Computed values

With r2SCAN, we obtain for NaLi3V4O12 (space group C2) a unit cell volume (40 atoms) of 494.4 Å³.
With r2SCAN, we obtain for InGa3PSb3 (space group P3m1) a unit cell volume (8 atoms) of 225.4 Å³.
Calculations on Rb2BaPaSe4 (space group P2/m) with r²SCAN+rVV10 yield a cell volume of 277.1 Å³, a number of atoms in the cell of 8 and a volume per atom of 34.64 Å³.
With MACE-MPA-0 (machine-learned potential), we obtain for BeCd2Zn5Te8 (space group R3m) a cell volume V (hexagonal axes, 48 atoms) of 1466 Å³.